Computed values

When ScWRu (space group Imma) (on the lattice of ScWFe) is calculated with PBEsol+DMFT, the electronic specific-heat coefficient γ is 6.054 mJ/(mol K²).
When trigonal Cr3Ta2C2N3 (space group P3m1, trigonal) (biaxial ε∥ = -0.75%, (0001) plane) is calculated with PBEsol+DMFT, the electronic specific-heat coefficient γ is 7.95 mJ/(mol K²).
When RuNi2Cu2 (space group Imm2) is calculated with PBEsol+DMFT, the electronic specific-heat coefficient γ is 20.960 mJ/(mol K²).
We ran PBEsol+DMFT on Hf2FeIn (space group P4/mmm) and found that its electronic specific-heat coefficient γ is 18.192 mJ/(mol K²).
We ran PBEsol+DMFT on tetragonal Ag3Pd4 (space group I4/mmm, tetragonal) and found that its electronic specific-heat coefficient γ is 8.281 mJ/(mol K²).
When tetragonal Zn2NbGe (space group P4/mmm, tetragonal) is calculated with PBEsol+DMFT, the electronic specific-heat coefficient γ is 5.644 mJ/(mol K²).
We ran PBEsol+DMFT on orthorhombic PdTa2 (space group Fmmm, orthorhombic) and found that its electronic specific-heat coefficient γ is 5.079 mJ/(mol K²).
When trigonal Ag3NiBa2Si2 (space group P3m1, trigonal) is calculated with PBEsol+DMFT, the electronic specific-heat coefficient γ is 9.288 mJ/(mol K²).